Calculated properties

| Crystal | Symmetry | Theory | Remark | Result |
|---|---|---|---|---|
| CuPtS2 | P-4m2 | r2SCAN+rVV10 | - | unit cell volume (80 atoms) 1417 Å³ |
| Ir3CuCo2Al6 | P-3m1 | MACE-MPA-0 (machine-learned potential) | - | unit cell volume (12 atoms) 156.4 Å³ |
| Ag1 Cd2 F6 | C2/m, no. 12 | r²SCAN | - | unit cell volume 238.7 Å³; number of atoms in the cell 18 |
| N6 Sb4 Se1 | Pnnm, no. 58 | GGA-PBEsol | doubtful: it relaxed to a cell whose proportions differ from the given one's by over 8% | unit cell volume (22 atoms) 453.3 Å³; volume per atom 20.60 Å³ |
| Ga1 In2 Se1 Te2 | Imm2, no. 44 | GGA-PBEsol | - | unit cell volume 314.0 Å³; number of atoms in the cell 12 |
| Al8 Hf2 Ir1 | P4/mmm, no. 123 | r²SCAN | - | unit cell volume 185.0 Å³; number of formula units Z 1 |
| Ge1 In2 Sr3 | Cmcm, no. 63 | r²SCAN | - | unit cell volume 808.6 Å³; number of formula units Z 4; volume per atom 33.69 Å³ |
| LiCu2SnS4 | I-42m | r²SCAN | - | unit cell volume 318.1 Å³; number of atoms in the cell 16 |
| pyrochlore Lu2V2O7 | Fd-3m | r2SCAN+U | - | unit cell volume 971.5 Å³; number of formula units Z 8 |
| Al8 Li1 Mn4 | I4/mmm, no. 139 | r²SCAN | - | unit cell volume 400.1 Å³; number of formula units Z 2 |
| Al20 Mn2 Th1 | Fd-3m, no. 227 | r²SCAN | - | unit cell volume (Z = 8) 3003 Å³; volume per atom 16.32 Å³ |
| chalcopyrite CuAlS2 | - | GGA-PBEsol | - | unit cell volume (Z = 4) 289.2 Å³; volume per atom 18.07 Å³ |
| Pd1 Pt1 Y2 | P21/m, no. 11 | r²SCAN | - | unit cell volume (Z = 2) 177.6 Å³ |
| Ba1 I2 | P-62m, no. 189 | GGA-PBEsol | - | unit cell volume (9 atoms) 359.7 Å³ |
| tetragonal MgF2 | - | GGA-PBEsol | - | unit cell volume 65.90 Å³; number of atoms in the cell 6 |
| TaNbO4 | Pmmm | SevenNet-0 (machine-learned potential) | - | unit cell volume 145.5 Å³; number of atoms in the cell 12 |